Simulation summary

triclinic Ba2P2TeO9 [P-1] was studied in DFT-r2SCAN, where its high-frequency dielectric constant equals 3.09, its ε_ionic equals 8.69, its refractive index n equals 1.76, its optical anisotropy Δn equals 0.114, its reflectance in the transparent region below the gap equals 0.076 and its electronic polarizability equals 21.1 Å³ per formula unit.
orthorhombic Dy2OS2 [Pnma] was studied in DFT-HSE06, where its high-frequency dielectric constant equals 5.36, its refractive index n equals 2.31, its optical anisotropy Δn equals 0.140, its reflectance in the transparent region below the gap equals 0.157 and its electronic polarizability equals 14.0 Å³ per formula unit.